Calculated properties

According to r²SCAN, tetragonal ZnNi2F6 (P4_2/mnm) has a rise of pressure for each kelvin at fixed volume and 300 K by r2SCAN of 2.67 MPa/K.